Calculated properties

LaScSe₂O₂ (space group Aea2)
functional: r2SCAN+D3(BJ)-ATM
volume of the conventional unit cell (24 atoms): 443.6 Å³

RbAuI₃ (space group C2/m)
functional: revTPSS
volume of the unit cell: 837.0 Å³
number of atoms in the cell: 20

BaPd₂Ga₂ (space group Fddd)
functional: DFT-PBEsol
unit-cell volume (Z = 8): 877.6 Å³
volume per atom: 21.94 Å³

Mg₄HfSnO₈ (space group F-43m)
functional: DFT-PBEsol
unit cell volume (Z = 4): 634.8 Å³

Fe₃Pt₂Ni₃ (space group P4mm)
functional: MACE-MPA-0 (machine-learned potential)
unit cell volume (8 atoms): 102.0 Å³

Ta₂Ge₃ (space group C2/m)
functional: DFT-PBEsol
volume of the conventional unit cell: 162.5 Å³
number of formula units Z: 2

Nb₂WMoO₁₁ (space group P2₁/m)
functional: r2SCAN+rVV10
unit cell volume (30 atoms): 390.0 Å³
volume per atom: 13.00 Å³

NaNi₄Sb₂ (space group R-3m)
functional: DFT-r2SCAN
unit-cell volume (hexagonal axes): 366.7 Å³
number of atoms in the cell: 21

Cu₂MnSnTe₂Se₂ (space group C2)
functional: r2SCAN+rVV10
volume of the conventional unit cell: 416.0 Å³
number of formula units Z: 2

Cr₂Be₃Si (space group Cmcm)
functional: DFT-r2SCAN
unit cell volume (Z = 4): 237.8 Å³

trinickel silicide (Ni₃Si) (space group Pm-3m)
functional: DFT-PBEsol
volume of the conventional unit cell (Z = 1): 41.48 Å³

CsCl-type AlRu
functional: DFT-PBEsol
volume of the unit cell: 26.34 Å³
number of atoms in the cell: 2

Ca₂PdZn₂ (space group Immm)
functional: PET-OMat-S (machine-learned potential)
unit cell volume: 225.4 Å³
number of atoms in the cell: 10
volume per atom: 22.54 Å³

Bi15ScV16O64 (space group I-4m2)
functional: DFT-r2SCAN
unit-cell volume: 2717 Å³
number of atoms in the cell: 192
volume per atom: 14.15 Å³

SrMgAgZn (space group R3m)
functional: DFT-PBEsol
cell volume V (hexagonal axes): 300.9 Å³
number of formula units Z: 3
volume per atom: 25.08 Å³

HfTi₂Ge (space group Cmcm)
functional: DFT-r2SCAN
unit cell volume (Z = 4): 282.6 Å³

copper germanium selenide (Cu₂GeSe₃) (space group Cc)
functional: HISS
volume of the unit cell: 517.2 Å³
number of formula units Z: 4
volume per atom: 21.55 Å³

Ta2PdAl3 (space group P63/mmc)
functional: DFT-r2SCAN
cell volume (12 atoms): 184.2 Å³

K₃CeF₆ (space group P2₁/c)
functional: r2SCAN+U
cell volume: 391.2 Å³
number of atoms in the cell: 20
volume per atom: 19.56 Å³

Cs₃Cu₂Cl₇ (space group Ccce)
functional: r2SCAN+rVV10
cell volume (48 atoms): 1358 Å³

Cs2SrPb2Se4 (space group C2/m)
functional: DFT-HSE06
volume of the conventional unit cell (18 atoms): 675.7 Å³

La6CoRu (space group R-3)
functional: DFT-r2SCAN
volume of the unit cell (hexagonal axes): 808.3 Å³
number of formula units Z: 3

calcium orthovanadate (Ca₃V₂O₈) (space group C2/m)
functional: DFT-HSE06
unit cell volume (Z = 2): 340.6 Å³

Ir₃Sn₇ (space group Im-3m)
functional: DFT-r2SCAN
cell volume: 838.0 Å³
number of atoms in the cell: 40

Ga3PSe3 (space group Pc)
functional: DFT-r2SCAN
volume of the conventional unit cell: 329.3 Å³
number of formula units Z: 2

bismuth tellurobromide (BiTeBr) (space group Pnma)
functional: r2SCAN+D4
conventional cell volume (12 atoms): 409.9 Å³

BaMgAg₂In (space group I-4m2)
functional: DFT-PBEsol
volume of the conventional unit cell: 256.3 Å³
number of formula units Z: 2

VTi₂SiC₄ (space group P3m1)
functional: DFT-HSE06
unit cell volume (8 atoms): 94.28 Å³

CuPdP₂O₇ (space group C2/c)
functional: r2SCAN+U
volume of the unit cell (44 atoms): 536.4 Å³

PbGaB₂O₅F (space group Pmn2₁)
functional: DFT-PBE
conventional cell volume (20 atoms): 260.4 Å³

BaPbHf2O6 (space group P4/mmm)
functional: SCAN
unit cell volume: 140.7 Å³
number of atoms in the cell: 10

NaScSn₂O₆ (space group R3)
functional: DFT-HSE06
cell volume V (hexagonal axes): 361.1 Å³
number of atoms in the cell: 30